Calculated properties

triclinic C$_{7}$H$_{3}$ClN$_{2}$O$_{2}$ (#2), at 1.5 GPa by r²SCAN+D3(BJ) -> longest distance from N to its first shell of neighbours 1.223 Å, change in volume -9.118 %
α-Ta$_{2}$C (#164) by linear response in r²SCAN -> electron-phonon coupling λ 0.19
monoclinic Sn$_{3}$GeSi$_{8}$ (#8), under uniaxial strain of -1.5% in the [001] direction by r2SCAN -> density of states within about 0.4 eV of the Fermi level 0.083 states/eV per atom, energy relative to the unstrained cell 1.979 meV/atom, uniaxial stress, positive in tension -1.630 GPa
tetragonal WMo$_{8}$ intermetallic (#139) by PET-OMat-S (machine-learned potential) -> formation energy 0.00 eV per atom
rhombohedral NaSmS$_{2}$ (sodium samarium sulfide) (#166), electron carriers by HSE06 -> highest power factor over relaxation time (300 K) 12 ×10¹⁰ W/(m K² s), highest power factor over relaxation time (600 K) 32 ×10¹⁰ W/(m K² s), highest power factor over relaxation time (900 K) 59 ×10¹⁰ W/(m K² s)
rhombohedral TaAg$_{3}$SSe$_{3}$ (#160), (0001)-plane biaxial strain: -1.5% by PBEsol -> lowest optical phonon at the zone centre (negative if imaginary) 40.97 cm⁻¹, mean electronic relative permittivity 5.678, long-wavelength refractive index (mean over directions) 2.383, birefringence (extraordinary less ordinary index) 0.059
IrP2 (P21/c), Si on P's site, site 4e at 0.34 0.62 0.13 by HSE06 -> transition level above valence band (0/-1) 0.02 eV, transition level below conduction band (0/-1) 1.15 eV
monoclinic InCuSeS (#9) by r2SCAN -> field gradient Vzz (Cu) 1.78 ×10²¹ V/m², field gradient's asymmetry (Cu) 0.98, quadrupole coupling size (Cu) 9.45 MHz, highest NQR line (Cu) 5.43 MHz, field gradient Vzz (In) 0.62 ×10²¹ V/m², field gradient's asymmetry (In) 0.37
tetragonal Ba$_{2}$Au$_{4}$AlSn$_{3}$ intermetallic (#115) by r2SCAN -> absorption of a small sphere in water (400 to 700 nm) 21 μm²/μm³, absorption of a small sphere in water (700 to 1350 nm) 6.8 μm²/μm³
monoclinic Y$_{8}$CoZn$_{2}$ intermetallic (#12) by r2SCAN -> states at the Fermi level 0.51 per eV per atom
hexagonal HfIr$_{6}$Si$_{4}$ (hafnium iridium silicide) (#187) by r2SCAN -> shear modulus 105 GPa, Young's modulus 280 GPa, Poisson ratio 0.33, density 15.2 g/cm³, hydrostatic bulk modulus 276 GPa, universal anisotropy index 0.05
orthorhombic MnIrO$_{4}$ (manganese iridium oxide) (#65) by r²SCAN+U -> formation energy -1.43 eV per atom
Al$_{4}$CO$_{4}$ (110)/GaGeTe (0001) junction by r²SCAN+rVV10 -> work of separation 0.260 J/m², shortest distance across 2.93 Å, interface dipole 0.506 eV
monoclinic MnPO$_{4}$ (#15) by r²SCAN+U -> rms displacement along one axis at 0 K (Mn) 0.040 Å, rms displacement along one axis at 0 K (P) 0.038 Å, rms displacement along one axis at 0 K (O) 0.055 Å
rhombohedral Cs$_{4}$MgCl$_{6}$ (cesium magnesium chloride) (#167) by r²SCAN+rVV10 -> electron mass (in the ab plane) 0.49 m_e, electron mass (along c) 0.46 m_e
monoclinic Rh$_{7}$Sn$_{3}$ intermetallic (#12), under uniaxial strain of +1.5% in the [010] direction by PBEsol -> density of states within about 0.2 eV of the Fermi level 0.690 states/eV per atom, energy relative to the unstrained cell 1.764 meV/atom, uniaxial stress, positive in tension 2.454 GPa